Calculated properties

* KFeRhCl6 (P312): r²SCAN+U+rVV10 ΔH_f -1.27 eV per atom
* Mg2GaSbN4 (Pmn21), gallium-on-magnesium antisite defect (GaMg), in equilibrium with the phases into which the crystal would decompose: r²SCAN with HSE06 band edges (remark: further charges may be stable) ΔE_f(q = +1) with the Fermi energy at the VBM -1.32 eV, ΔE_f(q = 0) with the Fermi energy at the VBM 1.29 eV
* CsKVCl6 (Cm): r²SCAN+U+rVV10 shifted to the HSE06 gap calculated energy difference ΔE (absorption onset minus band gap) 0.31 eV, E_onset (direct absorption, α = 10/μm) 2.95 eV, direct absorption coefficient at 589 nm 0.00 per μm, maximum theoretical PV efficiency for a 0.5-micrometer-thick absorber (direct absorption only) 10.4 %
* Cu2BSe3 (Cmc21): r²SCAN principal EFG component V_zz at the Cu site -1.41 ×10²¹ V/m², EFG asymmetry parameter η at the Cu site 0.29, absolute value of the nuclear quadrupole coupling constant of copper 7.48 MHz, Cu NQR frequency ν_NQR (highest line) 3.79 MHz, principal EFG component V_zz at the B site 0.55 ×10²¹ V/m², EFG asymmetry parameter η at the B site 0.51